Simulation summary

r2SCAN with hybrid band edges run on amorphous Nb0.8Tb0.2O2.3 on a GaN substrate (remark: a learned potential made the glass; 4f levels left out) finished: valence-band offset ΔE_v (hole barrier) = 1.222 eV
DFT (r2SCAN) run on Ni2HfSb (nickel hafnium antimonide) (space group P63/mmc) finished: maximum phonon wavenumber = 245 cm-1, ⟨ω_ph⟩ = 149 cm-1, Debye temperature from the mean phonon frequency = 286 K, largest phonon band gap = 12 cm-1, zero-point vibrational energy (ZPVE) = 27.7 meV per atom, c_v at 298 K = 0.228 J g⁻¹ K⁻¹
DFT (r2SCAN) run on La-Ag-Al compound LaAg2Al3 (space group P6/mmm) finished: formation energy = -0.41 eV/atom
DFT (r2SCAN) run on Mg-Pd-Bi compound Mg6PdBi2 (space group P-62m) finished: volume-normalized absorption cross section of a small nanosphere in water (400–700 nm) = 15 μm²/μm³, volume-normalized absorption cross section of a small nanosphere in water (700–1350 nm) = 4.7 μm²/μm³